First-principles data

Q: What does r²SCAN+U+rVV10 give for Fe(NO3)2 (P21/c)?
A: The volume of the conventional unit cell (18 atoms) is 196.6 Å³.

Q: What does GFN1-xTB (tight binding) give for MoSSe (P3m1) (remark: doubtful: it relaxed to a cell whose proportions differ from the given one's by over 8%)?
A: The volume of the conventional unit cell is 228.1 Å³ and the number of atoms in the cell is 12.